r2SCAN meta-GGA gives Al1 Sn3 Y4 in Pmm2 an Y 4d PDOS at E_F (states/eV/Y atom) of 0.85, an Al 3p PDOS at E_F (states/eV/Al atom) of 0.32, a Sn 5s PDOS at E_F (states/eV/Sn atom) of 0.006 and a Sn 5p PDOS at E_F (states/eV/Sn atom) of 0.20.
r2SCAN meta-GGA gives Hf1 Zn8 in I4/mmm a Hf 5d PDOS at E_F (states/eV/Hf atom) of 0.82 and a Zn 3d PDOS at E_F (states/eV/Zn atom) of 0.009.
r2SCAN meta-GGA gives MnRuP in P-62m a Mn 3d PDOS at E_F (states/eV/Mn atom) of 0.31, a Ru 4d PDOS at E_F (states/eV/Ru atom) of 0.33 and a P 3p PDOS at E_F (states/eV/P atom) of 0.083.
r2SCAN meta-GGA predicts that Ir6 Mg1 Ta5 in Immm has a Ta 5d PDOS at E_F (states/eV/Ta atom) of 0.39 and an Ir 5d PDOS at E_F (states/eV/Ir atom) of 0.20.
r2SCAN meta-GGA gives RhPt2Zn in P4/mmm a Rh 4d PDOS at E_F (states/eV/Rh atom) of 0.92, a Pt 5d PDOS at E_F (states/eV/Pt atom) of 0.59 and a Zn 3d PDOS at E_F (states/eV/Zn atom) of 0.021.
r2SCAN meta-GGA predicts that C2 Gd1 Ta1 in R3̄m has a Gd 5d PDOS at E_F (states/eV/Gd atom) of 0.084, a Gd 4f PDOS at E_F (states/eV/Gd atom) of 0.030, a Ta 5d PDOS at E_F (states/eV/Ta atom) of 0.099 and a C 2p PDOS at E_F (states/eV/C atom) of 0.18.
r2SCAN meta-GGA gives Hf4Ti2C3Sb3 in C2/c a Hf 5d PDOS at E_F (states/eV/Hf atom) of 0.50, a Ti 3d PDOS at E_F (states/eV/Ti atom) of 0.88, a C 2p PDOS at E_F (states/eV/C atom) of 0.083, a Sb 5s PDOS at E_F (states/eV/Sb atom) of 0.025 and a Sb 5p PDOS at E_F (states/eV/Sb atom) of 0.52.
r2SCAN+U predicts that Bi1 Cr1 Ga1 O5 in C2/c has a Bi 6s PDOS at E_F (states/eV/Bi atom) of 0.064, a Bi 6p PDOS at E_F (states/eV/Bi atom) of 0.020, a Ga 4s PDOS at E_F (states/eV/Ga atom) of 0.003, a Ga 4p PDOS at E_F (states/eV/Ga atom) of 0.012, a Cr 3d PDOS at E_F (states/eV/Cr atom) of 0.53 and an O 2p PDOS at E_F (states/eV/O atom) of 0.14.